Crystal  Symmetry  System  Method  Remark  Result
BaCuSn  Imm2  -  r²SCAN  -  heat of formation -0.41 eV per atom
CoMn2Br6  C2/m, No. 12  -  r2SCAN+U+rVV10  -  size of the Mn NMR quadrupolar coupling CQ 22.1 MHz; max. NQR freq. (Mn) 6.64 MHz
Mo2Ir3Co3  P-6m2, No. 187  Mn-on-Mo substitution (MnMo) (site 1 of 2), 1 in every 6 substituted  r²SCAN  -  unit cell dimension a 5.353 angstrom; lattice constant c 4.246 angstrom; mean dopant–neighbour distance over the 12 closest atoms 2.659 angstrom; relative change in mean atomic volume -0.589 %
(001) Sr3B2S6 surface  C2/c, No. 15  terminated by S over Sr, from the bulk band edges  r²SCAN  -  surface ionisation energy 4.93 eV
Ag3CdCl6  P21/c  -  r²SCAN  -  net magnetization 0.09 μB/atom
Ni6Rh2Zn  C2/m, No. 12  -  HSE  -  computed electronic band gap 0.00 eV
V6O7F5  P1, No. 1  -  r2SCAN+U  -  pressure derivative of the band gap -13.4 meV/GPa; computed volume deformation potential of the band gap aV 2.35 eV; computed V(∂Eg^dir/∂V) 2.72 eV; logarithmic volume derivative of the magnetic moment 0.17; bulk modulus 176 GPa
TiCu2Zn3  P63/mmc, No. 194  -  r²SCAN  -  CIELAB lightness L* 72; CIE 1976 a* coordinate 6; color parameter b* 0.00; C* (CIELAB color) 6
Ag3TiF7  R3m, No. 160  -2% axial strain in the [11-20] direction  HSE12s  -  computed minimum direct energy gap 3.882 eV
SrCu5Zn7  Imm2  -  r²SCAN  metallic, and in good metals electrons carry most of the heat  ratio of bulk to shear moduli (K/G) 5.02; speed of sound (longitudinal) 3.96 km/s; shear wave velocity 1.57 km/s; mean acoustic wave velocity 1.78 km/s; Debye temperature 217 K; minimum lattice thermal conductivity κ_min 0.66 W/m·K
Ti2MoC2Si  P3m1  -  GGA-PBEsol  -  bulk modulus K 220 GPa
NbW2MoS8  Pmm2, No. 25  neutral native Nb interstitial (Nb_i), 24 atoms/cell  r2SCAN+D3(BJ)  doubtful: the cells may differ in a second way, such as a distortion that only some of them made, so their differences needn't come from the stated change  near-Fermi-level density of states (DOS, window half-width ≈ 0.4 eV) 0.255 states/eV per atom
SrGaAlSe4  P4/nbm, No. 125  conduction-band electrons  HSE06 + SOC  -  maximum PF/τ at 300 K with a Seebeck coefficient of at least 100 μV/K in magnitude 2.6 ×10¹⁰ W/(m K² s); maximum PF/τ at 600 K with a Seebeck coefficient of at least 100 μV/K in magnitude 8.9 ×10¹⁰ W/(m K² s); maximum PF/τ at 900 K with a Seebeck coefficient of at least 100 μV/K in magnitude 24 ×10¹⁰ W/(m K² s)
HfZr2Ni4Ge4  Immm  +1% uniaxial strain along [100], other dimensions held  r²SCAN  -  near-Fermi-level density of states (DOS, window half-width ≈ 0.4 eV) 0.406 states/eV per atom; strain energy 1.347 meV atom⁻¹; applied uniaxial stress (σ > 0 for tension) 2.845 GPa
CaY2InO  P4/mmm  -  r²SCAN  -  Vzz(In) 0.03 ×10²¹ V/m²; Vzz(O) -0.30 ×10²¹ V/m²; ηQ(O) 0.00; size of the O NMR quadrupolar coupling CQ 0.185 MHz; max. NQR freq. (O) 0.055 MHz
BaPt2ZnGa  I-4m2, No. 119  -  r²SCAN  -  absorptive part of the interband relative permittivity at 3 eV 12; absorptive part of the interband relative permittivity at 5 eV 5.0